Within Boltzmann equation in PBEsol, LaCrTeO6 [P-31c] (temperature: 300) (remark: without scattering by spins) is found to have a PBEsol-BTE ⟨κ_lat⟩ at room temperature of 6.56 W/(m·K), a PBEsol Boltzmann-transport lattice thermal conductivity κ_l along the lowest-κ direction at room temperature of 5.35 W/(m·K) and a ratio of κ_ph in the most conductive direction to that in the least conductive (300 K, Boltzmann equation, PBEsol) of 1.34.